First-principles data

formula & space group & theory & result \\
\hline
GaAl5As5P & Pm & PBE & volume of the unit cell 277.2 Å³; number of formula units Z 1; volume per atom 23.10 Å³ \\
NaGe3P3 & Pmc21 & BEEF-vdW & cell volume V (14 atoms) 328.9 Å³ \\
LaZrAgN & Cmcm & PBEsol & cell volume V 302.5 Å³; number of formula units Z 4; volume per atom 18.91 Å³ \\
Heusler LiNi2Ge & - & r2SCAN & unit-cell volume (16 atoms) 177.1 Å³ \\
In8As5Sb3 & Pm & PBE & cell volume (16 atoms) 514.8 Å³ \\
In2GaAlSeS5 & P1 & r2SCAN & volume of the unit cell 204.8 Å³; number of atoms in the cell 10; volume per atom 20.48 Å³ \\
Ta2FeCoNi4 & Cmmm & r2SCAN & volume of the conventional unit cell 194.9 Å³; number of formula units Z 2 \\
NiGeS & R3 & r2SCAN & conventional cell volume (hexagonal axes) 532.8 Å³; number of formula units Z 12 \\
Ga4BP5 & I-4m2 & PBEsol & volume of the unit cell 364.1 Å³; number of atoms in the cell 20 \\
Na2O & P42/mnm & r2SCAN & volume of the unit cell (6 atoms) 98.19 Å³; volume per atom 16.37 Å³ \\
BaSrOTe & P4/nmm & r2SCAN+rVV10 & unit cell volume 233.8 Å³; number of formula units Z 2; volume per atom 29.22 Å³ \\
CuGaOSe & P3m1 & PBEsol & cell volume V 66.62 Å³; number of atoms in the cell 4 \\